{"formula": "NaTaO3/AgTaO3 heterojunction, (001) orientation, at the in-plane lattice constant of SrTiO3", "xc": "a dielectric-dependent hybrid+SOC", "hole barrier from the first layer into the second [eV]": -0.914, "computed first layer's gap [eV]": 4.45, "computed second layer's gap [eV]": 3.28}
{"formula": "Sr0.5Pb0.5SnO3/BaZr0.5Sn0.5O3 on Sr0.5Pb0.5SnO3(001)", "xc": "a dielectric-dependent hybrid+SOC", "hole barrier from the first layer into the second [eV]": 0.968, "computed first layer's gap [eV]": 3.290, "computed second layer's gap [eV]": 6.825}
{"formula": "MgSe0.4375S0.5625/GaP0.4375As0.5625 heterojunction, (110) orientation, at the in-plane lattice constant of Ge", "xc": "HSE06+SOC", "hole barrier from the first layer into the second [eV]": -1.987, "computed first layer's gap [eV]": 3.889, "computed second layer's gap [eV]": 1.595}
{"formula": "NaNb0.25Ta0.75O3/SrTi0.75Sn0.25O3 heterojunction, (001) orientation, at the in-plane lattice constant of SrTiO3", "xc": "a dielectric-dependent hybrid+SOC", "hole barrier from the first layer into the second [eV]": -0.234, "computed first layer's gap [eV]": 4.07, "computed second layer's gap [eV]": 3.81}